First-principles data

In3Co2 (P-3m1, #164)
functional: PBEsol+DMFT
highest long-lived on-site d-electron moment in the paramagnetic (PM) phase: 0.402 μB
instantaneous d-shell moment (maximum over sites): 1.432 μB

Sn3NbSe7Te (P3m1, #156)
functional: PBEsol+DMFT
highest long-lived on-site d-electron moment in the paramagnetic (PM) phase: 0.312 μB
instantaneous d-shell moment (maximum over sites): 1.734 μB
quasiparticle mass enhancement 1/Z: 1.097

ZnTiN2 (I-42d), +1.5% biaxial strain in the (001) plane
functional: PBEsol+DMFT
highest long-lived on-site d-electron moment in the paramagnetic (PM) phase: 0.071 μB
instantaneous d-shell moment (maximum over sites): 1.341 μB

Co2Ru3Mo3 (Pmm2, #25)
functional: PBEsol+DMFT
highest long-lived on-site d-electron moment in the paramagnetic (PM) phase: 0.414 μB
instantaneous d-shell moment (maximum over sites): 1.776 μB
quasiparticle mass enhancement 1/Z: 1.389

MnRuNiGa (F-43m), (110) surface, 6.2 Å film
functional: PBEsol+DMFT
highest long-lived on-site d-electron moment in the paramagnetic (PM) phase: 3.825 μB
instantaneous d-shell moment (maximum over sites): 3.938 μB

Ni4Co5 (I4/mmm, #139), +2.25% shear strain between [001] and [110]
functional: PBEsol+DMFT
highest long-lived on-site d-electron moment in the paramagnetic (PM) phase: 0.949 μB
instantaneous d-shell moment (maximum over sites): 1.653 μB
quasiparticle mass enhancement 1/Z: 2.409

ZnCoHfSc (P4mm, #99), Zr at the Hf position (Zr_Hf), 12.5% Zr
functional: PBEsol+DMFT
highest long-lived on-site d-electron moment in the paramagnetic (PM) phase: 0.374 μB
instantaneous d-shell moment (maximum over sites): 1.467 μB

MnFe2Si (Fm-3m), +3% biaxial strain in the (001) plane, other dimensions held
functional: PBEsol+DMFT
highest long-lived on-site d-electron moment in the paramagnetic (PM) phase: 2.813 μB
instantaneous d-shell moment (maximum over sites): 3.130 μB

(0 0 1) orthorhombic VGdO3 surface, 5.3 Å film
functional: PBEsol+DMFT
remark: not the ground state
highest long-lived on-site d-electron moment in the paramagnetic (PM) phase: 1.876 μB
instantaneous d-shell moment (maximum over sites): 2.120 μB

Ni3MnCa2As4 (C222, #21), Bi at the As position (Bi_As) (site 1 of 3), 1 in 12
functional: PBEsol+DMFT
highest long-lived on-site d-electron moment in the paramagnetic (PM) phase: 3.228 μB
instantaneous d-shell moment (maximum over sites): 3.441 μB

Ag2RhMg6 (P-3m1, #164)
functional: PBEsol+DMFT
highest long-lived on-site d-electron moment in the paramagnetic (PM) phase: 0.038 μB
instantaneous d-shell moment (maximum over sites): 0.893 μB

MgNiSc (P-62m, #189)
functional: PBEsol+DMFT
highest long-lived on-site d-electron moment in the paramagnetic (PM) phase: 0.033 μB
instantaneous d-shell moment (maximum over sites): 0.966 μB
quasiparticle mass enhancement 1/Z: 1.056

FeTi (Cmmm, #65), on the lattice of MnFe
functional: PBEsol+DMFT
highest long-lived on-site d-electron moment in the paramagnetic (PM) phase: 0.467 μB
instantaneous d-shell moment (maximum over sites): 1.740 μB
quasiparticle mass enhancement 1/Z: 1.458

Cu2Sb-type manganese aluminum germanide (P4/nmm, #129), +1% uniaxial strain along [100]
functional: PBEsol+DMFT
highest long-lived on-site d-electron moment in the paramagnetic (PM) phase: 1.795 μB
instantaneous d-shell moment (maximum over sites): 2.485 μB

VMo3S6Se2 (P3m1, #156)
functional: PBEsol+DMFT
highest long-lived on-site d-electron moment in the paramagnetic (PM) phase: 0.556 μB
instantaneous d-shell moment (maximum over sites): 1.842 μB

CuLu3O6 (P-1, #2), -3% uniaxial strain along [010]
functional: PBEsol+DMFT
highest long-lived on-site d-electron moment in the paramagnetic (PM) phase: 0.019 μB
instantaneous d-shell moment (maximum over sites): 0.813 μB

Ru2CaGeAs (I4mm, #107), +0.5% biaxial strain in the (100) plane
functional: PBEsol+DMFT
highest long-lived on-site d-electron moment in the paramagnetic (PM) phase: 0.091 μB
instantaneous d-shell moment (maximum over sites): 1.433 μB
quasiparticle mass enhancement 1/Z: 1.124

Ru5CoTa2 (I4/mmm, #139), at 6 GPa
functional: PBEsol+DMFT
highest long-lived on-site d-electron moment in the paramagnetic (PM) phase: 0.319 μB
instantaneous d-shell moment (maximum over sites): 1.536 μB
quasiparticle mass enhancement 1/Z: 1.271

dimolybdenum nitride (P-31m, #162)
functional: PBEsol+DMFT
highest long-lived on-site d-electron moment in the paramagnetic (PM) phase: 0.124 μB
instantaneous d-shell moment (maximum over sites): 1.758 μB
quasiparticle mass enhancement 1/Z: 1.141

MoTi3B4 (R-3m, #166), on the lattice of Ti3CrB4
functional: PBEsol+DMFT
highest long-lived on-site d-electron moment in the paramagnetic (PM) phase: 0.059 μB
instantaneous d-shell moment (maximum over sites): 1.683 μB
quasiparticle mass enhancement 1/Z: 1.060

MoTaN2 (P2, #3)
functional: PBEsol+DMFT
highest long-lived on-site d-electron moment in the paramagnetic (PM) phase: 0.122 μB
instantaneous d-shell moment (maximum over sites): 1.687 μB
quasiparticle mass enhancement 1/Z: 1.092

In2CoNi2 (P-3m1, #164)
functional: PBEsol+DMFT
highest long-lived on-site d-electron moment in the paramagnetic (PM) phase: 1.772 μB
instantaneous d-shell moment (maximum over sites): 1.925 μB

In3NiAu3Pd2 (P-62m, #189), at 5 GPa
functional: PBEsol+DMFT
highest long-lived on-site d-electron moment in the paramagnetic (PM) phase: 0.210 μB
instantaneous d-shell moment (maximum over sites): 0.983 μB
quasiparticle mass enhancement 1/Z: 1.364

PbNiLuLi (F-43m, #216), +0.5% biaxial strain in the (001) plane
functional: PBEsol+DMFT
highest long-lived on-site d-electron moment in the paramagnetic (PM) phase: 0.019 μB
instantaneous d-shell moment (maximum over sites): 0.975 μB

MnGa (Pm-3m)
functional: PBEsol+DMFT
highest long-lived on-site d-electron moment in the paramagnetic (PM) phase: 2.932 μB
instantaneous d-shell moment (maximum over sites): 3.230 μB

AlFe2Hf (Fm-3m, #225), -2% uniaxial strain along [110]
functional: PBEsol+DMFT
highest long-lived on-site d-electron moment in the paramagnetic (PM) phase: 0.453 μB
instantaneous d-shell moment (maximum over sites): 1.711 μB
quasiparticle mass enhancement 1/Z: 1.558

InV7N2 (P4/mmm, #123)
functional: PBEsol+DMFT
highest long-lived on-site d-electron moment in the paramagnetic (PM) phase: 0.555 μB
instantaneous d-shell moment (maximum over sites): 1.949 μB
quasiparticle mass enhancement 1/Z: 1.462

Ni2PtCo2 (R-3m, #166)
functional: PBEsol+DMFT
highest long-lived on-site d-electron moment in the paramagnetic (PM) phase: 1.401 μB
instantaneous d-shell moment (maximum over sites): 1.816 μB
quasiparticle mass enhancement 1/Z: 3.610

Sn2AgNi4Sb (I4/mmm, #139), on the lattice of Ni4InSn2Sb
functional: PBEsol+DMFT
highest long-lived on-site d-electron moment in the paramagnetic (PM) phase: 0.077 μB
instantaneous d-shell moment (maximum over sites): 0.950 μB
quasiparticle mass enhancement 1/Z: 1.267

Ba2RuFeO6 (Fm-3m), Os substituting for Fe, 1 in 4
functional: PBEsol+DMFT
remark: not the ground state
highest long-lived on-site d-electron moment in the paramagnetic (PM) phase: 4.574 μB
instantaneous d-shell moment (maximum over sites): 4.617 μB

TiGe (P213)
functional: PBEsol+DMFT
highest long-lived on-site d-electron moment in the paramagnetic (PM) phase: 0.196 μB
instantaneous d-shell moment (maximum over sites): 1.642 μB
quasiparticle mass enhancement 1/Z: 1.171

NbBaP2O8 (P-3m1, #164), +2.25% shear strain between [0001] and [1-100]
functional: PBEsol+DMFT
highest long-lived on-site d-electron moment in the paramagnetic (PM) phase: 0.885 μB
instantaneous d-shell moment (maximum over sites): 1.487 μB